{"compound": "hexagonal Ir6MgP4", "space_group": "P-6m2", "method": "r²SCAN", "ΔHf [eV/atom]": -0.48}
{"compound": "Cu2Al3", "space_group": "P-3m1", "method": "LDA", "remark": "doubtful: it includes the strain energy of another functional's geometry", "ΔHf [eV/atom]": -0.19}
{"compound": "Y5ZrIn6", "space_group": "C2/m", "method": "r²SCAN", "ΔHf [eV/atom]": -0.56}
{"compound": "tetragonal GaNiS4Sb", "space_group": "P4122", "method": "r2SCAN+rVV10", "ΔHf [eV/atom]": -0.46}
{"compound": "orthorhombic Mg3S2Te2Zn", "space_group": "Pmm2", "method": "PBEsol+D3(BJ)", "remark": "doubtful: it includes the strain energy of another functional's geometry", "ΔHf [eV/atom]": -0.93}
{"compound": "tetragonal CdSc2", "space_group": "I4/mmm", "method": "r²SCAN", "ΔHf [eV/atom]": -0.20}
{"compound": "BaAuO2", "space_group": "P4/mmm", "method": "r²SCAN", "ΔHf [eV/atom]": -1.56}
{"compound": "Mg2Ge3", "space_group": "C2/m", "method": "HSE06", "ΔHf [eV/atom]": 0.08}
{"compound": "rhombohedral Br12Pu7Se", "space_group": "R-3", "method": "r2SCAN+U", "ΔHf [eV/atom]": -1.86}
{"compound": "tetragonal Al2Co2Sc", "space_group": "I4/mmm", "method": "LDA", "remark": "doubtful: it includes the strain energy of another functional's geometry", "ΔHf [eV/atom]": -0.31}
{"compound": "La6As2SeS3", "space_group": "C2/m", "method": "r2SCAN+rVV10", "ΔHf [eV/atom]": -2.24}
{"compound": "tetragonal ordered Rb0.5Li0.5Cl", "space_group": "P4/nmm", "method": "PBEsol", "ΔHf [eV/atom]": -1.94}
{"compound": "PbBi2ZrO6", "space_group": "R3", "method": "MACE-MPA-0 (machine-learned potential)", "ΔHf [eV/atom]": -1.92}
{"compound": "rhombohedral BaGaRhZn", "space_group": "R3m", "method": "r²SCAN", "ΔHf [eV/atom]": -0.50}
{"compound": "Rb3Y2CrSe6", "space_group": "C2/m", "method": "r2SCAN+rVV10", "ΔHf [eV/atom]": -1.69}
{"compound": "triclinic Ni6O7", "space_group": "P-1", "method": "HSE06", "ΔHf [eV/atom]": -1.30}
{"compound": "monoclinic Cr3S6Tl2", "space_group": "C2/m", "method": "r²SCAN", "ΔHf [eV/atom]": -0.85}
{"compound": "monoclinic Na2S2Se2SnZr", "space_group": "P2/m", "method": "SevenNet-l3i5 (machine-learned potential)", "ΔHf [eV/atom]": -1.10}
{"compound": "tetragonal ordered CsI0.5Br3.5", "space_group": "I4/mmm", "method": "r2SCAN+rVV10", "ΔHf [eV/atom]": -0.86}
{"compound": "orthorhombic PbSe4Sr3", "space_group": "Pmmm", "method": "r2SCAN+rVV10", "ΔHf [eV/atom]": -1.95}
{"compound": "monoclinic Mo3NiW2", "space_group": "Cm", "method": "MACE-MPA-0 (machine-learned potential)", "ΔHf [eV/atom]": 0.26}
{"compound": "tetragonal AuCrRh6", "space_group": "P4/mmm", "method": "PBEsol", "ΔHf [eV/atom]": -0.01}
{"compound": "rhombohedral Cu5Mg", "space_group": "R32", "method": "r²SCAN", "ΔHf [eV/atom]": 0.00}
{"compound": "hexagonal Co3Pd", "space_group": "P63/mmc", "method": "r²SCAN", "ΔHf [eV/atom]": 0.02}
{"compound": "tetragonal BaCuSn3", "space_group": "I4mm", "method": "PBEsol", "ΔHf [eV/atom]": -0.46}
{"compound": "Cr5B3", "space_group": "I4/mcm", "method": "r²SCAN", "ΔHf [eV/atom]": -0.28, "experiment": "formation enthalpy = -248.9 kJ/mol (tetragonal, 298 K)"}
{"compound": "tetragonal Pb3Rh4SiY4", "space_group": "I4mm", "method": "r²SCAN", "ΔHf [eV/atom]": -0.75}
{"compound": "tetragonal Ba2S2Se2Zr", "space_group": "I4/mmm", "method": "r2SCAN+rVV10", "ΔHf [eV/atom]": -2.21}
{"compound": "CoV2O6", "space_group": "C2/m", "method": "r²SCAN", "ΔHf [eV/atom]": -2.23}
{"compound": "defect chalcopyrite Ga2Te4Zn", "method": "PET-OMAD-S (machine-learned potential)", "ΔHf [eV/atom]": -0.33}
{"compound": "tetragonal AuMgPtZn", "space_group": "I-4m2", "method": "r²SCAN", "ΔHf [eV/atom]": -0.57}
{"compound": "orthorhombic HfN6Ti4", "space_group": "Cmcm", "method": "r²SCAN", "ΔHf [eV/atom]": -1.83}